{"formula": "vanadium sulfide V₅S₄", "sg": "#87", "case": "dilute Al impurity", "xc": "r2SCAN meta-GGA", "remark": "it replaces S", "heat of solution at saturation [eV]": 1.77, "change of volume [Å³ per solute atom]": -2.1}
{"formula": "post-perovskite CaIrO₃", "case": "dilute Cu impurity", "xc": "r2SCAN meta-GGA", "remark": "it replaces Ir", "heat of solution at saturation [eV]": 0.96, "change of volume [Å³ per solute atom]": -2.6, "solute moment [μB]": 0.8}
{"formula": "MoN", "sg": "P63/mmc", "case": "dilute Ir solute", "xc": "r2SCAN meta-GGA", "remark": "it replaces Mo", "heat of solution at saturation [eV]": 4.02, "change of volume [Å³ per solute atom]": 1.2}
{"formula": "chi-WCo₃", "case": "dilute In impurity", "xc": "r2SCAN meta-GGA", "remark": "it replaces W", "heat of solution at saturation [eV]": 1.42, "change of volume [Å³ per solute atom]": 5.3}
{"formula": "Sc3Fe2Si3", "sg": "Cmcm", "case": "dilute Zn solute", "xc": "r2SCAN meta-GGA", "remark": "it replaces Fe", "heat of solution at saturation [eV]": 0.58, "change of volume [Å³ per solute atom]": 4.2}
{"formula": "MoRu3", "sg": "P-6m2", "case": "dilute Al solute", "xc": "r2SCAN meta-GGA", "remark": "it replaces Ru", "heat of solution at saturation [eV]": 0.64, "change of volume [Å³ per solute atom]": 0.6}
{"formula": "δ-AuSn", "case": "dilute W impurity", "xc": "r2SCAN meta-GGA", "remark": "it replaces Au", "heat of solution at saturation [eV]": 2.14, "change of volume [Å³ per solute atom]": -5.7}
{"formula": "kagome Fe₃Sn₂", "sg": "#166", "case": "dilute Al impurity", "xc": "r2SCAN meta-GGA", "remark": "it replaces Sn", "heat of solution at saturation [eV]": 0.42, "change of volume [Å³ per solute atom]": -5.9, "solute moment [μB]": -0.2}
{"formula": "kotulskite (PdTe)", "case": "dilute Si impurity", "xc": "r2SCAN meta-GGA", "remark": "it replaces Te", "heat of solution at saturation [eV]": 0.74, "change of volume [Å³ per solute atom]": -8.7}
{"formula": "tetragonal WSi2", "sg": "I4/mmm", "case": "dilute Pd solute", "xc": "r2SCAN meta-GGA", "remark": "it replaces W", "heat of solution at saturation [eV]": 2.16, "change of volume [Å³ per solute atom]": 2.5}